DFT results

Al4Sb3N [Cm, #8] by r2SCAN+D3(BJ)+SOC -> calculated band gap 0.0 eV
V5MgO10 [P1, #1] by r2SCAN+U shifted to the HSE06 gap -> calculated onset above band gap 0.17 eV, onset of direct absorption at 10 per μm 1.92 eV, efficiency of an ideal solar cell 0.5 μm thick by direct absorption 22.6 %
NbHf2C2 [C2/c, #15] by r2SCAN meta-GGA -> field gradient Vzz (Nb) -8.37 ×10²¹ V/m², field gradient's asymmetry (Nb) 0.66, quadrupole coupling size (Nb) 64.7 MHz, highest NQR line (Nb) 10.4 MHz, field gradient Vzz (C) 0.33 ×10²¹ V/m², field gradient's asymmetry (C) 0.48
Y3Fe2Co7 [R-3m] by r2SCAN meta-GGA -> field gradient Vzz (Fe) -5.37 ×10²¹ V/m², field gradient's asymmetry (Fe) 0.00